Calculated properties

Compound	Symmetry	Case	Method	Remark	Result
monoclinic NiPt₂Se₆	C2/m, monoclinic	-	r²SCAN + spin-orbit coupling	The undoped crystal's own electrons and holes change the coefficient by 10 μV/K or more up to 10²⁰ per cm³ at 300 K, up to 10²⁰ at 600 K and up to 10²¹ at 900 K, and the second set's often at heavier doping and lower temperature too. Those values, of which some even have their sign reversed, hang on the overlap, and on giving electrons and holes the same relaxation time. r2SCAN can close a real gap. HSE06 gives these bands a gap of 0.11 eV	σ/τ (undoped, 300 K) 12 ×10¹⁸ per Ω m s; σ/τ (undoped, 600 K) 18 ×10¹⁸ per Ω m s; σ/τ (undoped, 900 K) 24 ×10¹⁸ per Ω m s
triclinic C₄H₃₂Ca₃O₂₆P₂	P-1, triclinic	-	r²SCAN+rVV10	-	electron DOS effective mass 4.0 m_0; conduction band effective density of states Nc at 300 K 2e+20 per cm³; gap to the next-higher conduction band 0.03 eV; hole mass 6.8 m_0; hole density-of-states effective mass 6.9 m_0; effective density of states for holes at T = 300 K 4.5e+20 per cm³
orthorhombic ordered Mg₀.₅Hg₀.₅Se	Pmn2₁, orthorhombic	-	DFT (r2SCAN)	signs depend on the cell's orientation	d31 (SHG) -54.5 pm/V; d32 (SHG) 41.5 pm/V; d33 (SHG) 4.31 pm/V
monoclinic Sr₂AgIn₃	Cm, monoclinic	-	DFT (r2SCAN)	-	interband ε2 at 3 eV 11; interband ε2 at 5 eV 4.2
triclinic CuZn₁₁Mo₁₂O₄₈	P1, triclinic	-	r²SCAN+U	-	number of electrons in occupied 3d states per Cu atom 9.1; Cu 3d-band center vs. VBM (occupied states) -2.99 eV; number of electrons in occupied 3d states per Zn atom 9.9; Zn 3d-band center vs. VBM (occupied states) -3.82 eV; number of electrons in occupied 4d states per Mo atom 3.4; Mo 4d-band center vs. VBM (occupied states) -3.76 eV
triclinic C₂₄H₂₀FeN₁₀O₂	P-1, triclinic	-	r²SCAN+rVV10	-	O–H nearest-neighbor distance 0.99 angstrom; C–H nearest-neighbor distance 1.08 angstrom; C–N nearest-neighbor distance 1.17 angstrom; nearest-neighbour C–C distance 1.38 angstrom; Fe–O nearest-neighbor distance 2.06 angstrom
monoclinic SrLaMgSbO₆(11-2)	Pc, monoclinic	-	DFT (r2SCAN)	-	surface energy 1.42 J/m²
CaCrO₄ (100) [I4₁/amd]/SnO₂ (100) [P4₂/mnm]	-	-	r²SCAN+rVV10	-	ideal work of separation (W_sep) 0.475 J/m²; minimum atom–atom distance between film and substrate 2.15 angstrom; interfacial dipole shift -1.01 eV
rhombohedral Pb₃Si₅	R3m, rhombohedral	-	MS-PBEl	-	near-Fermi-level density of states (DOS, window half-width ≈ 0.2 eV) 0.045 states/eV per atom
rhombohedral Ta₂PtTi₃	R-3m, rhombohedral	-	DFT-PBEsol	-	average volume per atom 16.4 Å³/atom
Y6Ag5Bi	Immm	-	DFT (r2SCAN)	-	reflectivity for light of wavelength 450 nm 40 %; reflectivity for light of wavelength 550 nm 43 %; reflectivity for light of wavelength 633 nm 49 %; reflectivity for light of wavelength 650 nm 50 %
Ag2HgSnSe2Te2	Fmm2	-	SOGGA	-	heat of formation -0.12 eV/atom
tetragonal Ag₅ZnF₈	I-4, tetragonal	-	DFT (r2SCAN)	-	net spin moment 0.07 μB per atom
rhombohedral La₄MgZn₂Al	R-3m, rhombohedral	-	DFT (r2SCAN)	-	real relative permittivity (n² − k²) at 633 nm -3.8; imaginary part of the dielectric function at 633 nm 23
tetragonal AgIn₃Sb₂Te₂	P-4m2, tetragonal	(001) plane strained biaxially by +3%, remaining dimensions unchanged	DFT (r2SCAN)	-	mean distance to the closest neighbouring atom 2.871 angstrom; shortest In nearest-neighbour distance 2.881 angstrom; distance from indium to the furthest atom in its first coordination sphere 2.902 angstrom
alpha-La₂S₃	-	electrons	r²SCAN + spin-orbit coupling	-	S at carrier concentration 1e+18 cm⁻³ and T = 600 K -492 μV/K; S at carrier concentration 1e+19 cm⁻³ and T = 600 K -297 μV/K; S at carrier concentration 1e+20 cm⁻³ and T = 600 K -121 μV/K
rhombohedral Rb₂Ti(IO₃)₆	R-3, rhombohedral	-	DFT (r2SCAN)	-	ion-clamped dielectric constant 4.08; ε0 − ε∞ 13.7; refractive index 2.02; double refraction 0.031; reflectance in the transparent region below the gap 0.114; αel 52.8 Å³ per formula unit
MgCl₂ (0001) [P-3m1]/Si (110) [Fd-3m]	-	-	r²SCAN+rVV10	-	ideal work of separation (W_sep) 0.141 J/m²; minimum atom–atom distance between film and substrate 3.49 angstrom; interfacial dipole shift -0.309 eV
Sc₃Pt₂Ga₃	-	(10-10) film, with a thickness of about 12 Å, orientation given in the ordered crystal's own axes	hybrid DFT (HSE06)	-	calculated bandgap 0.00 eV
monoclinic CeB₄O₆(OH)₂Cl	Cc, monoclinic	-	r²SCAN+U	-	elastic constant C11 210 GPa; elastic constant C12 40.5 GPa; elastic constant C13 34.6 GPa; elastic constant C22 211 GPa; elastic constant C23 38.4 GPa; elastic constant C33 120 GPa
monoclinic Si(010)	P2₁/m, monoclinic	5.8-Å-thick slab passivated with hydrogen	DFT-PBEsol	-	surface IP 5.27 eV
elpasolite-type (NH₄)₂NaAlF₆	-	holes	HSE06 + spin-orbit coupling	The holes are so heavy that they may hop rather than move in bands, which the calculation assumes	S at carrier concentration 1e+18 cm⁻³ and T = 900 K 910 μV/K; S at carrier concentration 1e+19 cm⁻³ and T = 900 K 712 μV/K; S at carrier concentration 1e+20 cm⁻³ and T = 900 K 513 μV/K; S at carrier concentration 1e+21 cm⁻³ and T = 900 K 314 μV/K
cubic HfRhIrIn	F-43m, cubic	-	DFT (r2SCAN)	-	⟨V_Bader⟩(Hf) 12.4 Å3; ⟨V_Bader⟩(Rh) 18.3 Å3; ⟨V_Bader⟩(Ir) 21.9 Å3; ⟨V_Bader⟩(In) 14.8 Å3
tetragonal La₅MgGa₄	P4/mmm, tetragonal	-	DFT (r2SCAN)	-	resistivity–mean free path product along the worst axis 35.8 ×10⁻¹⁶ Ω m²